Simulation summary

crystal, symmetry, theory, R(450 nm) [%], R(550 nm) [%], R(633 nm) [%], R(650 nm) [%]
Ni3Ir, C2/m, DFT (r2SCAN), 70, 68, 70, 71
SrLaI4, C2/c, r2SCAN+rVV10, 12, 12, 15, 17
rhombohedral Ba-Ir-Cu-Ga compound Ba₂IrCuGa₆, R3̄m, DFT (r2SCAN), 54, 57, 53, 52
hexagonal In₃PtRhY₃Ge, P6̄, DFT (r2SCAN), 48, 49, 53, 53